DFT results

Compound; Space group; System; Method; Shortest Re···Re pair distance d_min [Å]
Nb8ReN9; No. 8; middle pair; r²SCAN; 4.529